Calculated properties

r²SCAN predicts that the HfTa5C4 (0 0 1) surface in C2/m (top layer half a plane of Ta, then Ta and C) has a tensile surface stress averaged over directions of 1.2 N/m. r²SCAN predicts that the CeMnSi2 (0 1 0) surface in Cmcm (top layer Si, then Ce) has a tensile surface stress averaged over directions of 1.7 N/m. r²SCAN gives the CoPd8 (1 0 0) surface in I4/mmm (top layer half a plane of CoPd2, then 3 Pd) a tensile surface stress averaged over directions of 1.8 N/m. r²SCAN predicts that the (001) surface of ZrSb in Cmcm (ending in Sb over Zr) has a tensile surface stress averaged over directions of 2.4 N/m.